AgCu2Sn2 (P-6m2, no. 187), on the lattice of PdCu2Sn2 | rVV10 | average DOS within approximately ±0.2 eV of the Fermi level 0.383 states/eV per atom
VMoO5 (P4/n, no. 85) | rev-vdW-DF2 (remark: in its own antiferromagnetic order) | net spin moment 0.0 μB per atom
amorphous SiO2, Te on Si's site, mean over sites | DFT-r2SCAN (remark: the same calculation in HSE06 failed its lab check; a learned potential made the glass) | (2+/+) level relative to the valence band maximum -0.63 eV | (+/0) level relative to the valence band maximum 0.43 eV | (0/−) level relative to the valence band maximum 4.84 eV
SnZn3Te4 (P-43m, no. 215) | DFT-HSE06 | mean atomic volume 33 Å³ per atom
film of cubic AgBr (100) on tetragonal LaOBr (001) | r2SCAN+rVV10 | work of separation per unit area 0.513 J m-2 | shortest interfacial contact distance 2.81 angstrom | interfacial dipole 0.408 eV
Cd2Hg4Zn6Te9Se3 (Fmm2, no. 42) | Stillinger-Weber (force field) | S-wave velocity of the polycrystalline material 1.745 km/s | θ_D from the mean sound velocity 188.6 K
Au4GaBi2Sb (P2/m, no. 10) | DFT-r2SCAN | ω_p 7.11 eV | square root of the mean-square Fermi velocity 10.8 ×10⁵ m/s | ρ_0 × λ 11.1 ×10⁻¹⁶ Ω m² | minimum plasma frequency 6.47 eV | highest plasma frequency ω_p in any direction 7.82 eV | ρ × λ (best axis) 9.72 ×10⁻¹⁶ Ω m²
Cd2WNbN4 (P-6m2, no. 187), at 2.5 GPa | DFT-r2SCAN | lattice parameter a 3.031 angstrom | unit-cell edge length c 11.63 angstrom | calculated density 10.01 g/cm^3 | mean distance to the closest neighbouring atom 2.206 angstrom | minimum first-shell distance around Nb 2.154 angstrom | distance from Nb to its farthest first-shell neighbor 2.154 angstrom
Mn3Fe2Pt3 (R-3m) | DFT-r2SCAN (remark: the magnetic order is undecided) | net spin moment 0.0 μB per atom
YAlSi (P-62m), (10-10) surface, 12.1 Å film | DFT (LDA) | average DOS within approximately ±0.2 eV of the Fermi level 0.643 states/eV per atom
Cd3BeO4 (Pmn21, no. 31) | DFT-r2SCAN | average vibrational frequency of the cadmium atoms 122 1/cm | average vibrational frequency of the beryllium atoms 601 1/cm | average vibrational frequency of the oxygen atoms 427 1/cm
cubic SiGe (110)/cubic AlAs (110) heterostructure | r2SCAN+rVV10 with dielectric-dependent hybrid r2SCAN band edges (remark: not checked against measurements) | ΔE_v (SiGe relative to AlAs) 1.06 eV | ΔE_c (SiGe relative to AlAs) -0.16 eV
MnAu5 (Cmmm, no. 65) | vdW-DF-C09 | net spin moment 0.7 μB per atom
Mn2PdPt5 (Pbam, no. 55) | DFT-r2SCAN | E_f -0.5 eV per atom
ZrGeMoO6 (P42nm, no. 102) | r2SCAN+U | energy above the hull (EAH) 95 meV per atom | calculated density 5.85 g/cm^3
Y2TaRu5Si2 (P4/mbm, no. 127) | DFT-r2SCAN | ρλ figure of merit along the worst transport axis 38.0 ×10⁻¹⁶ Ω m²
AgMnS2 (P63/mmc) | DFT (LDA) | net spin moment 0.5 μB per atom
YbNiIn2 (Cmcm), -3% uniaxial strain along [010] | DFT (LDA) | average DOS within approximately ±0.2 eV of the Fermi level 1.682 states/eV per atom
LaCu2O4 (C2/c, no. 15) | r2SCAN+U | computed energy gap 0.4 eV
Ir (111) in contact with Ga-ended Ti2GaC (0001) (211 MAX type) | r2SCAN+rVV10 (remark: this method failed its lab check) | interface separation energy 4.25 J m-2 | W_adh (upper limit 2 × metal surface energy) 4.25 J m-2 | contact angle 62 degrees
BaTi5O11 (P21/c, no. 14), vacant Ba site | r2SCAN with HSE06 band edges (remark: further charges may be stable) | unpaired electron count at charge +3 1 | unpaired electron count at charge +2 2 | unpaired electron count at charge -2 0.00
Mn3Sn2Se2 (R-3m) | DFT-r2SCAN | modulus of rigidity (G) 28.9 GPa | Young's modulus E 71.7 GPa | ν 0.24 | calculated density 6.46 g/cm^3 | bulk modulus B 44.3 GPa | elastic anisotropy (universal index) 0.20
double perovskite Ba2YTaO6 (Fm-3m, no. 225), vacant Ba site | r2SCAN with HSE06 band edges (remark: further charges may be stable; The perfect crystal gains by a distortion that a defect or a carrier set off in another calculation, so it is probably unstable at 0 K, and these numbers are for the undistorted form) | luminescence band width at 300 K for capture of an electron by the defect with charge -1 0.69 eV
LaCo3Ni2 (P6/mmm, no. 191) | r2SCAN + spin-orbit coupling | local orbital moment on Co for spin quantisation along the c axis 0.098 Bohr magnetons | local orbital moment on Ni for spin quantisation along the c axis 0.037 Bohr magnetons | μ_orb of Co (spins ∥ a) 0.078 Bohr magnetons | μ_orb of Ni (spins ∥ a) 0.041 Bohr magnetons
PdAuNiSn (P3m1) | DFT-PBEsol | lowest zone-center optical phonon frequency (negative if imaginary) 97.44 1/cm | phonon-induced electrical resistivity parallel to the basal plane at 300 K 14.42 uOhm cm | phonon-limited electrical resistivity ρ_c at 300 K 20.56 uOhm cm | EPC constant λ 0.333 | conduction-electron mean free path at 300 K 8.133 nm
Ni5Cu6Zn (Cmmm, no. 65) | DFT-r2SCAN | imaginary part of the interband dielectric function at 3 eV 10 | imaginary part of the interband dielectric function at 5 eV 7.2
Hf2FeIr (P4/mmm) | r2SCAN + spin-orbit coupling | spin-only magnetisation 0.16 T
cubic PbHfO3 (Pm-3m) | DFT-r2SCAN | incompressibility 179 GPa; vs experimental value: PbHfO3 (orthorhombic perovskite, Pbam): bulk modulus 142 GPa
Cu4Zn3Sn (Im-3m, no. 229) | DFT-r2SCAN | intermediate principal plasma energy normalized to the largest 1 | solar-weighted absorptance of a planar surface 27 % | daylight transmittance at a film thickness of 10 nm 16 % | negative of the ratio of the real to the imaginary part of the permittivity at 633 nm 0.47 | reflectance at 633 nm 69 % | polarization-dependent reflectance difference (633 nm) 0 points
Cs2ThBr4F2 (C2/m, no. 12) | r2SCAN+rVV10 | electron mass parallel to the b-axis 1.7 m₀ | conduction-band effective mass at 18° from [10−1] 2.0 m₀ | conduction-band effective mass at 20° from [101] 15 m₀
LiCaGaN2 (P21/c, no. 14) | r2SCAN+rVV10 | mean atomic volume 12 Å³ per atom
GaBi (Cmcm, no. 63) | r2SCAN+rVV10 | EFG V_zz (Ga) -3.17 ×10²¹ V/m² | EFG asymmetry parameter η at the Ga site 0.02 | modulus of the gallium nuclear quadrupole coupling e²Qq/h 13.1 MHz | highest Ga NQR frequency 6.56 MHz | EFG V_zz (Bi) -2.26 ×10²¹ V/m² | EFG asymmetry parameter η at the Bi site 0.63